{"compound": "HfVSi₂O₇", "space_group": "C2", "method": "r2SCAN+U", "n(Hf 5d) per atom summed over filled states": 1.6, "DOS-weighted average of E − E_VBM over occupied Hf 5d states [eV]": -6.42, "n(V 3d) per atom summed over filled states": 3.4, "DOS-weighted average of E − E_VBM over occupied V 3d states [eV]": -0.72, "n(Si 3p) per atom summed over filled states": 0.9, "DOS-weighted average of E − E_VBM over occupied Si 3p states [eV]": -7.24}
{"compound": "Pb2NbO2(SeO3)2Cl", "space_group": "P21", "system": "Cl vacancy, in the growth that favours it most", "method": "r2SCAN with HSE06 band edges", "remark": "further charges may be stable", "formation energy at the VBM for charge state +1 [eV]": -1.46}